Formula; Symmetry; Case; Method; Defect-related photoluminescence (PL) peak energy [eV]; Classical carrier capture barrier ΔEb [eV]
O3 Sc2; R-3c, rhombohedral; calcium-for-scandium substitution; r2SCAN, against HSE06's band edges; 3.82; 3.11
YNbO2(SeO3)2; Cmce; Ga on Se's site; r2SCAN, against HSE06's band edges; 2.80; 3.44